Simulation summary

Formula  Symmetry  Theory  Result
Nb<sub>2</sub>CaSrN<sub>2</sub>O<sub>4</sub>  I4mm, #107  Hartree-Fock  volume of the conventional unit cell (20 atoms) 292.7 Å³
Ti<sub>4</sub>Zr<sub>2</sub>C<sub>3</sub>As<sub>3</sub>  C2/c, #15  r²SCAN  unit cell volume 688.8 Å³; number of atoms in the cell 48; volume per atom 14.35 Å³
SrCaCu4O6  P21/m  r²SCAN+rVV10  conventional cell volume 305.7 Å³; number of formula units Z 2
C<sub>17</sub>H<sub>10</sub>FN<sub>3</sub>O<sub>2</sub>  P-1, #2  rVV10  volume of the conventional unit cell (66 atoms) 638.3 Å³; volume per atom 9.671 Å³